First-principles data

At the DFT-r2SCAN level, tetragonal DyCo₂Si₂ (I4/mmm) shows an Im ε_inter at ħω = 3 eV of 12 and an Im ε_inter at ħω = 5 eV of 7.1.

At the rev-vdW-DF2 level, ZrP2O6H2 (P-3m1) shows an E_f of -2.25 eV/atom.

At the PBEsol+DMFT level, monoclinic VSeCl (P2₁/m) (remark: doubtful: the result may owe much to the strain of another method's geometry) shows a calculated bandgap energy of 0.00 eV.

According to DFT-PBEsol, tetragonal Pt₂CuAl (I4/mmm) has a volume of 13.6 Å^3/atom.

At the DFT-r2SCAN level, hexagonal Ti₃GeN₂ (P6₃/mmc) shows a shear modulus of 125 GPa and an E of 313 GPa.

At the DFT-r2SCAN level, TaCuGe (Pnma) shows a volume of 14.6 Å^3/atom.

At the r²SCAN+D3(BJ) level, triclinic Pb₄H₆Cl₁₀Si₄ (P1̄) (-1.2% uniaxial strain parallel to [100]) shows a unit cell dimension a of 6.718 Å, a lattice parameter b of 9.567 Å, a lattice parameter c of 9.810 Å, a mass density of 3.545 g cm⁻³, a mean nearest-neighbor separation of 1.935 Å and a distance from lead to the closest atom in its first coordination shell of 1.764 Å.

According to DFT-r2SCAN, the Ta/ZnTe(110) interface has an interfacial energy γ of 0.99 J/m².

When FeB (Pnma) is measured, the band gap is 0 eV (a metal, no gap). According to DFT-PBEsol, FeB (Pnma) (spins up-down-up-down) has a calculated bandgap energy of 0.00 eV.

At the DFT-r2SCAN level, monoclinic HgBeS₂ (Cm) (remark: signs depend on the cell's orientation) shows an electro-optical coefficient r33 of -2.71 pm/V, an electro-optical coefficient r53 of 2.07 pm/V, an electro-optical coefficient r23 of 1.49 pm/V and an electro-optical coefficient r13 of -0.62 pm/V.

According to DFT-r2SCAN, tetragonal Zr₄AlGe (I422) has a reflectance at 450 nm of 50 %, a reflectance at 550 nm of 49 %, a reflectance at 633 nm of 51 % and a reflectance at 650 nm of 51 %.

At the r²SCAN+rVV10 level, triclinic C₁₈H₁₆N₂ (P1̄) shows a bulk modulus divided by modulus of rigidity of 1.88, a longitudinal speed of sound of 4.09 km/s, a shear wave velocity of 2.28 km/s, a mean acoustic wave velocity of 2.54 km/s, a ΘD of 368 K and a lower limit of lattice thermal conductivity of 1.1 W/(m·K).

According to DFT-r2SCAN, tetragonal HfAlSe (P4/nmm) has an E_f of -0.85 eV/atom.

According to DFT-r2SCAN, orthorhombic VMo (Cmmm) (remark: metallic, and in good metals electrons carry most of the heat) has a κel at room temperature from the Wiedemann–Franz relation of 92 W/(m·K), a bulk modulus divided by modulus of rigidity of 3.13, a longitudinal speed of sound of 6.28 km/s, a shear wave velocity of 2.97 km/s, a mean acoustic wave velocity of 3.34 km/s, a ΘD of 409 K and a lower limit of lattice thermal conductivity of 1.1 W/(m·K).

According to DFT-HSE06, cubic K₄Pa₃NbO₁₂ (Im3̄m) has a calculated bandgap energy of 4.79 eV.

According to DFT-PBEsol, Co2Pd (I4/mmm) has a current-weighted electron mean free path at room temperature of 53 nm and a conductivity spin polarization (σ_maj − σ_min)/(σ_maj + σ_min) of 87 %.

At the DFT-r2SCAN level, rhombohedral SnPbTe₂ (R3̄m) shows a frequency of the lowest Γ-point optical mode (negative values denote imaginary frequencies) of -25.62 cm⁻¹.

According to DFT-HSE06, orthorhombic CH₁₀AlFN₂O₆P₂ (Cmcm) has a calculated smallest direct gap of 7.45 eV and a calculated band gap with SOC of 7.34 eV.

At the r²SCAN+rVV10 shifted to the HSE06 gap level, monoclinic K₂ErYTe₄ (P2/m) shows a RI (long-wavelength limit) of 2.48, a high-frequency dielectric constant of 6.17, an index of refraction at 589 nm of 2.77, a zero-frequency electronic birefringence Δn(0) of 0.163, a birefringence Δn at 589 nm of 0.291 and an energy at which direct absorption first reaches 1 per micrometre of 2.94 eV.

According to DFT-r2SCAN, orthorhombic NiPd₁₄Ga (Amm2) has a Vzz at the Ni nucleus of -3.02 ×10²¹ V/m², an EFG asymmetry parameter η at the Ni site of 0.20, a magnitude of the Ni quadrupole coupling constant of 11.8 MHz, a Ni NQR frequency ν_NQR (highest line) of 5.95 MHz, a Vzz at the Ga nucleus of -2.93 ×10²¹ V/m² and an EFG asymmetry parameter η at the Ga site of 0.07.

At the r²SCAN+rVV10 level, a film of cubic NiAl(110) on rhombohedral BiFeO₃(112̄0) shows a minimum interfacial distance of 1.79 Å and an interface dipole (ID) of 0.360 eV.

According to r²SCAN with HSE06 band edges, a Cd antisite on the Cs site (Cd_Cs) in orthorhombic CsCdP₃O₉ (Pnma) (under the most favorable growth conditions for the defect) has an energy of formation for net charge +1 with the electron chemical potential at the VBM of -1.84 eV, an energy of formation for net charge 0 with the electron chemical potential at the VBM of 1.92 eV and an energy of formation for net charge -1 with the electron chemical potential at the VBM of 6.27 eV.

According to DFT-r2SCAN, orthorhombic Ag₂TeSe₃ (Immm) has a DOS(EF) (with SOC) of 0.26 per eV per atom.

According to DFT-r2SCAN, cubic ZrPdZn₂ (F4̄3m) has a compression modulus of 135 GPa.